With r2SCAN, we obtain for intermetallic Ti$_5$Fe$_4$Pt in P4/mmm a ⟨ε$_2$^inter⟩ (800–2500 nm) of 35.
With BEEF-vdW, we obtain for intermetallic YCuPdIn in F$\bar{4}$3m a lowest ω$_{opt}$(Γ) (< 0 if imaginary) of 84.28 cm^-1.